First-principles data

r²SCAN+U run on ferric arsenate (FeAsO4) in Imma, orthorhombic finished: Fe root mean square displacement (1D RMSD) at 298 K = 0.074 angstrom, As root mean square displacement (1D RMSD) at 298 K = 0.069 angstrom, O root mean square displacement (1D RMSD) at 298 K = 0.090 angstrom
r²SCAN+rVV10 run on Rb2AgNbSe4 in Fddd, orthorhombic finished: Rb root mean square displacement (1D RMSD) at 298 K = 0.183 angstrom, Ag root mean square displacement (1D RMSD) at 298 K = 0.175 angstrom, Nb root mean square displacement (1D RMSD) at 298 K = 0.120 angstrom, Se root mean square displacement (1D RMSD) at 298 K = 0.153 angstrom
r²SCAN+U+rVV10 run on vanadium(III) oxychloride (VOCl) in Pmmn, orthorhombic finished: V root mean square displacement (1D RMSD) at 298 K = 0.079 angstrom, O root mean square displacement (1D RMSD) at 298 K = 0.086 angstrom, Cl root mean square displacement (1D RMSD) at 298 K = 0.121 angstrom
r²SCAN+rVV10 run on CsLi2Cl3 in Pbcn, orthorhombic finished: Cs root mean square displacement (1D RMSD) at 298 K = 0.175 angstrom, Li root mean square displacement (1D RMSD) at 298 K = 0.160 angstrom, Cl root mean square displacement (1D RMSD) at 298 K = 0.170 angstrom